First-principles data

formula & space group & theory & E_coh (SOC) [eV atom⁻¹] \\
\hline
ScHf2Zn & I4/mmm, tetragonal & r2SCAN meta-GGA & 4.52 \\